Computed values

We ran r²SCAN on Ni2AuSn intermetallic (Fm-3m) and found that its conventional cell volume (Z = 4) is 230.9 Å³.

We ran OFR2 on LaRu2AlInB (P4mm) and found that its volume of the conventional unit cell is 104.8 Å³ and its number of atoms in the cell is 6.

We ran GGA-PBEsol on SrTa2As2O11 (Cm) and found that its volume of the conventional unit cell (32 atoms) is 471.3 Å³ and its volume per atom is 14.73 Å³.

We ran r²SCAN on cesium chromium bismuth antimonide (Cs3Cr3Bi7Sb2) (P1) and found that its unit cell volume (15 atoms) is 574.1 Å³.